formula	symmetry	functional	cell volume (hexagonal axes, 30 atoms) [Å³]	volume per atom [Å³]
MgPb2Ge2S5	R3m, no. 160	r2SCAN	660.7	22.02